DFT results

## HfZrB4 in Pmmm
PBEsol results
lowest optical phonon at the zone centre (negative if imaginary): 200.3 cm⁻¹
mean linear thermal expansion coefficient at 300 K: 4.654 10⁻⁶/K
mean Grüneisen parameter at 300 K: 1.343
heat capacity at constant pressure at 300 K: 96.42 J/(mol K)
entropy at 298.15 K: 76.62 J/(mol K)

## SrRuSbO6 in P312
r²SCAN results
vibrational entropy (50 K): 13.5 J/(mol K)
vibrational entropy (100 K): 46.8 J/(mol K)
vibrational entropy (200 K): 115.2 J/(mol K)
vibrational entropy (298 K): 175.5 J/(mol K)
vibrational entropy (600 K): 308.7 J/(mol K)
vibrational entropy (1000 K): 417.6 J/(mol K)

## YNiGa in P63/mmc
PBEsol+DMFT results
electronic heat capacity coefficient γ: 6.993 mJ/(mol K²)

## Ba4ZnN in I41/a
r²SCAN results
energy above hull: 65 meV/atom
cohesive energy: 2.71 eV/atom
states at Fermi level: 0.20 per eV per atom
unenhanced Sommerfeld coefficient: 2.88 mJ/(mol K²)
density: 4.10 g/cm³